DFT results

DFT-r2SCAN predicts that CaAg₄ZnIn₂ (space group R3̄m) has a shear elastic modulus of 11.8 GPa, an E-modulus of 33.1 GPa, a Poisson's ratio ν of 0.40, a density of 7.78 g cm⁻³, a bulk modulus (K) of 48.3 GPa and a Ranganathan–Ostoja-Starzewski anisotropy index of 10.
r2SCAN+U predicts that Mn₂TaO₅ (space group Cmcm) has an on-site magnetic moment m_Mn of 3.78 μ_B and an on-site magnetic moment m_Ta of 0.04 μ_B.
r2SCAN with spin–orbit coupling predicts that Mg2CoZn (space group Imm2) has a m_L(Co) with spins along the c direction of 0.070 μ_B.
DFT-r2SCAN gives ZrVGa (space group Pnma) a ρλ product along the least favorable axis of 40.1 ×10⁻¹⁶ Ω m².
DFT-r2SCAN predicts that Au4In3Ge (space group Pmm2) has an unscreened plasma frequency of 6.10 eV, a root-mean-square Fermi velocity of 9.86 ×10⁵ m/s, a product of resistivity and mean free path of 13.6 ×10⁻¹⁶ Ω m², a smallest intraband plasma frequency of 4.98 eV, a max. plasma freq. of 6.70 eV and a ρ_0λ along the best axis of 11.5 ×10⁻¹⁶ Ω m².
DFT-r2SCAN predicts that SiBPN₄ (space group R3) has a bandgap pressure coefficient α_P of 13.0 meV/GPa, a theoretical band-gap deformation potential dE_g/d ln V of -2.87 eV, a theoretical V(∂E_g^dir/∂V) of -2.76 eV and a bulk modulus (K) of 222 GPa.
BEEF-vdW predicts that a MgRuRhSi(110) slab (space group F4̄3m) (film thickness 12.6 Å) has a work function Φ of 4.54 eV.
DFT-r2SCAN predicts that Er₃BeCrS₇ (space group P6₃) has a K_0 of 59 GPa.
PET-OMat-S+D3(BJ) (machine-learned potential) predicts that SbOF (antimony(III) oxide fluoride) (space group Pna2₁) has a lowest q = 0 optical phonon frequency ν_opt (minus sign if imaginary) of 55.20 cm-1.
DFT-r2SCAN predicts that LaNbRu (space group P4/nmm) has a density of states at the Fermi energy of 1.00 per eV per atom.
DFT-r2SCAN gives SrPt₅Sb₂ (space group Immm) a V_zz(Sr) of 5.58 ×10²¹ V/m², a (V_xx − V_yy)/V_zz at the Sr site of 0.09, a Sr quadrupolar coupling magnitude of 41.1 MHz, a highest-frequency Sr NQR line of 6.85 MHz, a V_zz(Sb) of 18.0 ×10²¹ V/m² and a (V_xx − V_yy)/V_zz at the Sb site of 0.12.
r2SCAN+rVV10 gives monolayer PdSe2 on CoSi2(111) (remark: the sheet didn't stay whole) an unrelaxed separation energy per unit area of 2.42 J m-2, an out-of-plane spacing between the 2D layer and the electrode of 2.21 Å, a WF of the contact of 5.29 eV and a change in E_vac after adding the 2D layer of -0.158 eV.